Formula & Symmetry & System & Method & Result & experiment \\
\hline
ZrSrSe₃ & Pnma, #62 & - & r²SCAN+rVV10 & convex hull distance ΔE_hull 0.0 meV/atom; cohesive energy per atom 5.10 eV per atom; crystallographic density Dx 5.36 g/cm^3 & - \\
AuWTa₂ & Cmmm, #65 & - & r2SCAN & distance between nearest gold atoms 2.79 angstrom; distance between nearest tantalum atoms 2.79 angstrom; distance between nearest tungsten atoms 2.79 angstrom & - \\
Sn₄CaTe₅ & I4/mmm, #139 & - & r²SCAN+rVV10 & volume 32 Å³ per atom & - \\
Rh₃Y₂LaC₆ & C2, #5 & - & rev-vdW-DF2 & average DOS within approximately ±0.4 eV of the Fermi level 0.212 states/eV per atom & - \\
monoclinic FeUGe & - & - & r2SCAN & mean Bader charge on uranium atoms 1.17 e; mean Bader charge on iron atoms -0.25 e; mean Bader charge on germanium atoms -0.92 e & - \\
SnCdCu₂SeTe₃ & Cm, #8 & Co(Cu) center, on 1 of 8 sublattice sites & r²SCAN+rVV10 & net spin magnetisation per cell 2.054 Bohr magnetons; maximum atom-resolved spin moment 1.906 Bohr magnetons & - \\
cubic ZrO₂ & - & - & r2SCAN & computed bandgap energy 3.9 eV & band gap 6.1 eV (cubic, direct) \\
C₇H₈N₂O₂ & P1̄, #2 & - & r²SCAN+rVV10 & K0 12 GPa & - \\